Calculated properties

N substituting for C at the TiC(111)/4H-SiC(000-1) interface, 2D concentration of 3.05×10¹⁴ atoms per cm²; r²SCAN (remark: the cell has a built-in field; a lone dopant may differ; an idealized interface; this method failed its lab check on Si and Ge); electron injection barrier at the contact 0.45 eV; valence-band Schottky barrier 2.15 eV